Calculated properties

Calculations on KBi(IO3)3(OH) [No. 2] with r2SCAN shifted to the HSE06 gap + spin-orbit coupling yield a refractive index at 589 nm for light polarized at 33° to a of 2.00, a n(589 nm) at 29° from c of 2.12 and a refractive index at 589 nm in a direction 13° from the b axis of 2.18.
With r2SCAN shifted to the HSE06 gap + spin-orbit coupling, we obtain for AgAsSe2 [No. 156] a real part of the refractive index at 589 nm with the electric field perpendicular to c of 3.50 and a refractive index n in the crystallographic c direction at λ = 589 nm of 3.20.
Calculations on V2P3O10 [P21/m] with r2SCAN+U shifted to the HSE06 gap yield a refractive index along the b axis at 589 nm of 1.37, a refractive index along the a axis at 589 nm of 1.63 and a RI (λ = 589 nm, ⊥ ab plane) of 1.72.
Calculations on K3Ba2US6 (potassium barium uranium sulfide) [No. 12] with r2SCAN+rVV10 shifted to the HSE06 gap yield a RI (λ = 589 nm, ⊥ ab plane) of 2.08, a refractive index along the b axis at 589 nm of 2.16 and a refractive index along the a axis at 589 nm of 2.17.
With r2SCAN shifted to the HSE06 gap, we obtain for Na2Ba4Ru2O11 (sodium barium ruthenium oxide) [No. 38] a refractive index along the a axis at 589 nm of 2.38, a refractive index along the b axis at 589 nm of 2.53 and a refractive index n in the crystallographic c direction at λ = 589 nm of 2.36.
Calculations on Nd2(SO4)3 [No. 15] with r2SCAN shifted to the HSE06 gap yield a RI (λ = 589 nm, ⊥ ab plane) of 1.65, a refractive index along the b axis at 589 nm of 1.67 and a refractive index along the a axis at 589 nm of 1.68.
With r2SCAN+rVV10 shifted to the HSE06 gap, we obtain for PH2F3 [Cmc21] a refractive index along the a axis at 589 nm of 1.43, a refractive index along the b axis at 589 nm of 1.44 and a refractive index n in the crystallographic c direction at λ = 589 nm of 1.47.
Calculations on VOF2 [No. 1] with r2SCAN+U shifted to the HSE06 gap yield a refractive index at 589 nm for light polarized at 42° to a of 1.72, a refractive index at 589 nm in a direction 40° from the b axis of 1.99 and a refractive index at 589 nm in a direction 50° from the b axis of 2.60.
Calculations on LiBiS2 [R-3m] with r2SCAN shifted to the HSE06 gap yield a real part of the refractive index at 589 nm with the electric field perpendicular to c of 3.51 and a refractive index n in the crystallographic c direction at λ = 589 nm of 3.36.
Calculations on Ca2PtIrO6 (calcium platinum iridium oxide) [No. 12] with r2SCAN shifted to the HSE06 gap yield a refractive index at 589 nm for light polarized at 4° to a of 2.38, a refractive index along the b axis at 589 nm of 2.88 and an index of refraction at 589 nm almost perpendicular to the ab-plane of 3.51.
Calculations on Ba2OIF [No. 67] with r2SCAN+rVV10 shifted to the HSE06 gap yield a refractive index along the a axis at 589 nm of 1.93, a refractive index along the b axis at 589 nm of 1.87 and a refractive index n in the crystallographic c direction at λ = 589 nm of 1.91.
With r2SCAN shifted to the HSE06 gap, we obtain for BaY4Si5O17 [No. 11] a refractive index along the b axis at 589 nm of 1.71, a refractive index n in the crystallographic c direction at λ = 589 nm of 1.73 and an index of refraction for 589 nm light polarized perpendicular to the bc-plane of 1.74.
Calculations on Rb4Mo5O15(SeO3)2·2H2O [No. 5] with r2SCAN shifted to the HSE06 gap yield a refractive index at 589 nm for light polarized at 43° to a of 1.91, a refractive index along the b axis at 589 nm of 1.93 and a n(589 nm) at 24° from c of 1.98.
Calculations on PbCu2(SeO3)2Br2 [No. 63] with r2SCAN shifted to the HSE06 gap yield a refractive index along the a axis at 589 nm of 2.27, a refractive index along the b axis at 589 nm of 2.23 and a refractive index n in the crystallographic c direction at λ = 589 nm of 1.93.
With r2SCAN shifted to the HSE06 gap, we obtain for BaSrPuO6 [P312] a real part of the refractive index at 589 nm with the electric field perpendicular to c of 2.16 and a refractive index n in the crystallographic c direction at λ = 589 nm of 2.08.
Calculations on KAgNpTe3 [Cmcm] with r2SCAN+rVV10 shifted to the HSE06 gap yield a refractive index along the a axis at 589 nm of 3.28, a refractive index along the b axis at 589 nm of 2.78 and a refractive index n in the crystallographic c direction at λ = 589 nm of 3.11.